First-principles data

Compound; Symmetry; System; Method; Superconducting temperature with 0.05 holes per atom in r2SCAN [K]; Superconducting temperature by anisotropic theory with 0.05 holes per atom in r2SCAN [K]; Electron-phonon coupling λ with 0.05 holes per atom in r2SCAN; Logarithmic mean energy of the phonons that couple with 0.05 holes per atom in r2SCAN [meV]
tetragonal BeCd3Se4; I-42m; carriers: holes, per-atom: 0.05; r2SCAN meta-GGA; 0.0; 0.0; 0.224; 12.1
CdAs; Pbca; carriers: holes, per-atom: 0.05; r2SCAN meta-GGA; 0.0; 0.0; 0.29; 10.7